DFT results

r²SCAN gives LiScPaS4 (Imma, No. 74) a magnetization of 0.070 T.
r²SCAN gives PbPu(HF2)2F4 (C2/m, No. 12) a magnetization of 0.27 T.
r²SCAN gives Cu3Ru4O12 (Im-3, No. 204) a magnetization of 0.41 T and a degree of spin polarisation at the Fermi energy of -97 %.
r²SCAN predicts that Sc5CBi2Sb (P4/mmm, No. 123) has a magnetization of 0.073 T and a degree of spin polarisation at the Fermi energy of 20 %.
r2SCAN+U+rVV10 predicts that MnGa2I2Cl6 (C2/m) has a magnetization of 0.18 T.
r2SCAN+rVV10 predicts that Ba2Eu2BiAsO (I4mm, No. 107) has a magnetization of 0.77 T and a degree of spin polarisation at the Fermi energy of 65 %.
r2SCAN+rVV10 gives Ba2SrIr (Cmcm) a magnetization of 0.014 T and a degree of spin polarisation at the Fermi energy of -3 %.
r²SCAN predicts that Mn2TiTe4 (C2/m, No. 12) has a magnetization of 0.64 T and a degree of spin polarisation at the Fermi energy of 98 %.
r2SCAN+U predicts that KUCl4 (C2/c) has a magnetization of 0.19 T.
r²SCAN gives Ba2EuMoO6 (Fm-3m, No. 225) a magnetization of 0.53 T and a degree of spin polarisation at the Fermi energy of 100 %.
r²SCAN gives Rb2CuZn3F12 (P21/m, No. 11) a magnetization of 0.053 T and a degree of spin polarisation at the Fermi energy of 58 %.
r2SCAN+rVV10 gives CsCeHg2Br8 (P-1, No. 2) a magnetization of 0.027 T.
r2SCAN+rVV10 gives La6P5 (C2/m) a magnetization of 0.038 T and a degree of spin polarisation at the Fermi energy of -8 %.
r²SCAN predicts that Ga3Am(BO3)4 (C2, No. 5) has a magnetization of 0.36 T.
r2SCAN+U predicts that Sr2MnPdO6 (R-3, No. 148) has a magnetization of 0.30 T.
r2SCAN+U gives Np2AmO6 (P-3m1, No. 164) a magnetization of 1.07 T and a degree of spin polarisation at the Fermi energy of 100 %.
r²SCAN predicts that Ti3CrCo2 (P4/mmm, No. 123) has a magnetization of 0.023 T and a degree of spin polarisation at the Fermi energy of 70 %.
r2SCAN+rVV10 gives K4BiPu3S8 (R-3m) a magnetization of 0.41 T.
r2SCAN+U predicts that MoP2O7 (P21, No. 4) has a magnetization of 0.17 T.
r²SCAN predicts that Rb2TlNpF8 (I-4m2) has a magnetization of 0.10 T.
r²SCAN gives VCo2Ir (P4/mmm) a magnetization of 0.42 T and a degree of spin polarisation at the Fermi energy of -73 %.
r2SCAN+U+rVV10 gives Tl2InTiBr6 (P-1, No. 2) a magnetization of 0.036 T.
r²SCAN gives Ti5VZn2 (I4/mmm, No. 139) a magnetization of 0.19 T and a degree of spin polarisation at the Fermi energy of 19 %.
r²SCAN gives VPd8Cu2 (C2/m, No. 12) a magnetization of 0.072 T and a degree of spin polarisation at the Fermi energy of 50 %.